Q: What does r2SCAN, from the elastic constants give for titanium nickel boride (TiNi$_2$B$_4$) (Immm)?
A: The longitudinal sound speed of a polycrystal is 9.02 km/s, the shear sound speed of a polycrystal is 5.31 km/s and the Debye temperature from the elastic constants is 866 K.